Ga2Hf3 (P4/mbm), lattice fixed to that of Hf3Si2 / hybrid DFT (HSE06) / density of states within about 0.2 eV of the Fermi level 0.824 states/eV per atom
AgMgCa3 (P21/m) / DFT (r2SCAN) / mean Bader charge (Ca) 1.21 e / mean Bader charge (Mg) -2.12 e / mean Bader charge (Ag) -1.50 e
AlZn3Sc2 (P63/mmc) / DFT (r2SCAN) / wavelength (dip in reflectance) 400 nm / reflectance (dip in reflectance) 37 %
NbNaO3 (Pna21) / DFT (r2SCAN) / mean Bader basin volume (Na) 8.1 Å³ / mean Bader basin volume (Nb) 9.0 Å³ / mean Bader basin volume (O) 14.0 Å³